Calculated properties

With r2SCAN, we obtain for CuAu2 [I4/mmm] a magnetic moment of 0.00 μB per atom.
With r2SCAN, we obtain for Al₁₂Y₁₇ [I4̄3m] an electron count per formula unit in the interstitial region of 0.80.
With r²SCAN+U+rVV10 shifted to the HSE06 gap, we obtain for NiCl2·4H2O [P21/c] a refractive index extrapolated to infinite wavelength of 1.64, a high-frequency relative permittivity of 2.69, an index of refraction n for 589 nm light of 1.66, a static electronic birefringence of 0.048, a birefringence (λ = 589 nm) of 0.051 and an Abbe number of 54.
With r²SCAN+rVV10, we obtain for Ca₃Na₂Br₆Cl₂ [R3̄m] a shear elastic modulus of 7.1 GPa, a Young's modulus of elasticity of 18.9 GPa, a Poisson coefficient of 0.33, a mass density of 2.89 g/cm^3, a K of 18.6 GPa and an AU of 1.4.
Calculations on the C-Mo pair (C_O–Mo_In) in cubic In₂O₃ with HSE06 (remark: a level of C_O–Mo_In may be missing) yield a metastable (+2/+1) charge transition level above the VBM of 1.77 eV and a metastable (+2/+1) charge transition level below the CBM of 0.84 eV.
Calculations on Na₂PbO₆H₆ [R3̄] with r²SCAN+rVV10 yield a 6s orbital population per Pb atom (occupied states) of 1.0, a band center ε_6s − E_VBM of occupied Pb states of -6.83 eV, a 6p orbital population per Pb atom (occupied states) of 1.0, a band center ε_6p − E_VBM of occupied Pb states of -3.25 eV, a 2p orbital population per O atom (occupied states) of 5.0 and a band center ε_2p − E_VBM of occupied O states of -1.97 eV.
With r2SCAN, we obtain for Ti2CrCo [Fm-3m] a wavelength at the reflectance minimum of 420 nm and a reflectance at the dip of 47 %.
Calculations on R-Nb₂O₅ (-1% strain applied along the [001] axis) with r2SCAN (remark: without LO-TO splitting) yield a maximum zone-center phonon frequency (no LO-TO splitting) of 823 cm-1. Experiment gives unstrained Nb2O5 (N, C2/m) a highest zone-centre phonon of 995 cm⁻¹ (298 K).
With HSE06, we obtain for PdCs₂Te₂(010) [Immm] (8.2 Å thick layer) a calculated Eg (direct) of 1.922 eV.
Calculations on ErKTe₄ [P4/nbm] with r²SCAN+rVV10 (remark: 4f levels left out) yield a calculated band gap of 0.28 eV.
Calculations on ordered SbOBr₀.₅Cl₀.₅ [P4mm] with r²SCAN+rVV10 yield an effective mass of holes in the a–b plane of 0.65 mₑ and a hole effective mass along the c axis of 6.0 mₑ.
With AM05, we obtain for SrSnS2 [R-3m] a calculated band gap of 1.25 eV.
Calculations on Pm on La's site in LaBiO4 [C2/c] with r²SCAN with HSE06 band edges yield a number of unpaired electrons outside 4f shells in charge state +4 of 0.00, a number of unpaired electrons outside 4f shells in charge state +3 of 1, a number of unpaired electrons outside 4f shells in charge state +2 of 0.00 and a number of unpaired electrons outside 4f shells in charge state 0 of 0.00.
Calculations on C on O's site in SnTe3O8 [Ia-3] (site 16c at 0.17 0.17 0.17) with r²SCAN with HSE06 band edges (remark: further charges may be stable) yield an emission bandwidth at 300 K for hole capture by a center of charge -2 of 0.64 eV.
With r2SCAN, we obtain for GaNi₂La₂ [C2/c] a plasma frequency of 2.63 eV, a r.m.s. Fermi speed of 2.78 ×10⁵ m/s, a product of electrical resistivity ρ and carrier mean free path λ of 21.2 ×10⁻¹⁶ Ω m², a min. plasma freq. of 2.54 eV, a largest principal value of ωp of 2.76 eV and a resistivity–mean free path product along the best axis of 19.1 ×10⁻¹⁶ Ω m².
Calculations on ZnPdEr(101̄0) [P6̄2m] (ZnPdEr termination above Zn) with r2SCAN yield an E_vac − EF of 3.47 eV.
Calculations on CuNi₃Y₂ [P6₃/mmc] with PBEsol (remark: without LO-TO splitting) yield a maximum zone-center phonon frequency (no LO-TO splitting) of 248 cm-1.
Calculations on PuMgCl₆ [C2/m] with r²SCAN+rVV10 yield a depth of the monolayer conduction band minimum below the vacuum level of 6.65 eV, a monolayer total magnetic moment of 4 μB per formula unit, a monolayer thickness between outermost atomic centers of 3.43 angstrom, an interlayer spacing in the crystal of 5.41 angstrom and a minimum interatomic separation between neighbouring layers of 3.69 angstrom.
Calculations on Pt₅Mo₃ [Pmm2] (+2.4% strain applied along the [100] axis) with r2SCAN yield a distance from Pt to its farthest first-shell neighbor of 2.914 angstrom and an average lateral strain of -0.855 %.
With r2SCAN, we obtain for CuNi₈Zr₃ [R3m] a CIELAB lightness L* of 82, an a* value of 1, a CIE b* of 4 and a C*ab of 4.
Calculations on Fm-3m Li2S(110) on Aem2 Bi2TeO5(100) with r²SCAN+rVV10 yield a separation work of 0.562 J/m², a minimum distance across the interface d_min of 1.90 angstrom and an interface dipole barrier of 0.752 eV.
With r²SCAN+U, we obtain for MgCr2O4 [Cmcm] a u_rms(O) along a at 298 K of 0.065 angstrom, an rms displacement of O along the b axis at 298 K of 0.064 angstrom and a root mean square atomic displacement (O, ∥ c, 298 K) of 0.071 angstrom.
With r²SCAN+rVV10, we obtain for Li₂Fr₂P₂S₆ [C2/m] a cell volume per atom of 27.8 Å^3/atom.
Calculations on CuNi₄La₂Ge₃ [P4̄m2] with r2SCAN yield a plasma frequency of 3.88 eV, a r.m.s. Fermi speed of 3.75 ×10⁵ m/s, a product of electrical resistivity ρ and carrier mean free path λ of 13.3 ×10⁻¹⁶ Ω m², a min. plasma freq. of 2.97 eV, a largest principal value of ωp of 4.26 eV and a resistivity–mean free path product along the best axis of 11.2 ×10⁻¹⁶ Ω m².